At the DFT-HSE06 level, FeMoO3 in #12 shows a volume of the unit cell of 231.8 Å³ and a number of atoms in the cell of 20.

At the DFT-HSE06 level, ZnBeTe2 in I-42d shows a volume of the unit cell (Z = 4) of 407.0 Å³ and a volume per atom of 25.44 Å³.

According to DFT-PBE, BaSrZr2O6 in Imm2 has a volume of the unit cell of 293.4 Å³ and a number of atoms in the cell of 20.

According to PET-OMat-S (machine-learned potential), Nb3VCo2Si4 in #5 has a volume of the unit cell (Z = 2) of 278.3 Å³ and a volume per atom of 13.92 Å³.

According to HSE06+D3, Y2ZrGeSe6 in P21/c has a volume of the unit cell of 914.8 Å³, a number of formula units Z of 4 and a volume per atom of 22.87 Å³.

At the DFT-PBEsol level, Fe8Co in #139 shows a volume of the unit cell (18 atoms) of 196.9 Å³ and a volume per atom of 10.94 Å³.

According to PET-MAD-S 1.6 (machine-learned potential), B1 LaN has a volume of the unit cell of 143.4 Å³ and a number of formula units Z of 4.

At the DFT-r2SCAN level, WC-type MoN in #187 shows a volume of the unit cell (2 atoms) of 20.15 Å³ and a volume per atom of 10.07 Å³.